First-principles data

1. orthorhombic calcium hydride, silver-for-calcium substitution: HSE (remark: further charges may be stable) (3+/+) defect level above the top of the valence band 1.41 eV, (3+/+) defect level below the bottom of the conduction band 2.64 eV, (+/-) defect level above the top of the valence band 1.74 eV, (+/-) defect level below the bottom of the conduction band 2.31 eV